Simulation summary

[r2SCAN meta-GGA] Li₁₂Cu₅Cl₉ (space group #38), wavelength: 729, thickness: 10: a* = 2, b* = 27, C* = 27, fraction of incident solar radiation absorbed by a flat surface = 58 %, visible light transmission (VLT) at 10 nm film thickness = 62 %, spectral bandwidth of optical hyperbolicity = 1.44 eV
[r2SCAN meta-GGA] TlPbTe2Cl2 (space group P4mm), wavelength: 1550, thickness: 10: a* = 15, b* = 23, C* = 28, fraction of incident solar radiation absorbed by a flat surface = 44 %, visible light transmission (VLT) at 10 nm film thickness = 85 %, spectral bandwidth of optical hyperbolicity = 1.99 eV
[r2SCAN meta-GGA] SrBi (space group #221), wavelength: 633, thickness: 10: a* = 8, b* = 46, C* = 47, fraction of incident solar radiation absorbed by a flat surface = 34 %, light transmittance τ_v for a 10-nm-thick layer = 74 %, spectral bandwidth of optical hyperbolicity = 0.00 eV
[DFT (PBEsol)] NaCaCu₂Sb₄ (space group #99), wavelength: 633, thickness: 10: a* = 1, b* = 32, C* = 32, fraction of incident solar radiation absorbed by a flat surface = 31 %, visible light transmission (VLT) at 10 nm film thickness = 55 %, spectral bandwidth of optical hyperbolicity = 0.00 eV
[DFT (PBEsol)] LiMoO₃ (space group #62), wavelength: 633, thickness: 10: a* = 33, b* = -24, C* = 41, fraction of incident solar radiation absorbed by a flat surface = 48 %, visible light transmission (VLT) at 10 nm film thickness = 94 %, spectral bandwidth of optical hyperbolicity = 0.00 eV
[r2SCAN meta-GGA] Sr₂Ti₂O₅ (space group #131), wavelength: 633, thickness: 10: a* = 6, b* = -12, C* = 14, fraction of incident solar radiation absorbed by a flat surface = 67 %, visible light transmission (VLT) at 10 nm film thickness = 94 %, spectral bandwidth of optical hyperbolicity = 0.52 eV
[DFT (PBEsol)] BaAgO₂ (space group #123), wavelength: 633, thickness: 200: a* = 21, b* = 8, C* = 22, fraction of incident solar radiation absorbed by a flat surface = 57 %, spectral bandwidth of optical hyperbolicity = 1.59 eV